Computed values

Within PET-OMat-S (machine-learned potential), TiSi3O8 (Immm) is found to have a cell volume V (24 atoms) of 209.1 Å³. Al2SbBi (P-4m2) was studied in SevenNet-l3i5 (machine-learned potential), where its cell volume V equals 128.3 Å³ and its number of formula units Z equals 1. Within GGA-PBE, Ta2VC3 (P-3m1) is found to have a cell volume V of 63.24 Å³ and a number of atoms in the cell of 6. WZn12 (Im-3) was studied in r2SCAN+rVV10, where its cell volume V (26 atoms) equals 388.7 Å³. B3 zinc oxide was studied in r2SCAN+D3(BJ)+SOC, where its cell volume V (Z = 4) equals 93.43 Å³ and its volume per atom equals 11.68 Å³. cubic perovskite cesium manganese fluoride was studied in PET-OMat-S (machine-learned potential), where its cell volume V equals 85.00 Å³ and its number of formula units Z equals 1. Fe2CoRhN (P4/mmm) was studied in r²SCAN, where its cell volume V (5 atoms) equals 55.55 Å³. LaPdP (P6_3/mmc) was studied in vdW-DF3-opt2, where its cell volume V equals 125.2 Å³ and its number of atoms in the cell equals 6.